KNaSbAsF10 in P1, no. 1; r²SCAN+rVV10; unit-cell volume 425.0 Å³; number of formula units Z 2
ZnCdSn2O6 in Cm, no. 8; DFT-PBE; volume of the unit cell (20 atoms) 283.3 Å³; volume per atom 14.16 Å³
Li3Ba4SiP2 in R3m, no. 160; DFT (r2SCAN); volume of the unit cell (hexagonal axes) 963.0 Å³; number of atoms in the cell 30
Mg3Zn2CdO6 in P31m; PBEsol+U; cell volume 150.1 Å³; number of formula units Z 1
Al3PAs2 in Cm, no. 8; DFT-PBE; unit cell volume 542.4 Å³; number of atoms in the cell 24; volume per atom 22.60 Å³
BaSr6Au3 in P21/m, no. 11; DFT (r2SCAN); cell volume V 846.8 Å³; number of atoms in the cell 20
Hf2GeTiO8 in Cmmm, no. 65; DFT-PBEsol; unit cell volume 267.1 Å³; number of formula units Z 2
Ni3Pt2Te in P4/nmm, no. 129; DFT (r2SCAN); unit cell volume (12 atoms) 195.0 Å³
ZrNbIr10 in C2/m; DFT-PBEsol; conventional cell volume (24 atoms) 352.1 Å³
BiSbTe3 in Cm; r²SCAN+D3(BJ); cell volume V 678.4 Å³; number of formula units Z 4
AgC4As3 in Ima2; rev-vdW-DF2; unit cell volume (32 atoms) 566.4 Å³
V2NbCN2 in Amm2; DFT (r2SCAN); unit cell volume 120.1 Å³; number of formula units Z 2; volume per atom 10.01 Å³
CuSb3 in R-3m, no. 166; r²SCAN+rVV10; conventional cell volume (hexagonal axes, 12 atoms) 284.6 Å³; volume per atom 23.72 Å³
Zn2SnGeN4 in Pc; DFT-PBE; volume of the unit cell 205.3 Å³; number of atoms in the cell 16
BaY2Te4 in Pnma; r²SCAN+rVV10; unit cell volume (Z = 4) 989.5 Å³
PbYCuS3 in Pnma; r²SCAN+rVV10; cell volume V 514.1 Å³; number of atoms in the cell 24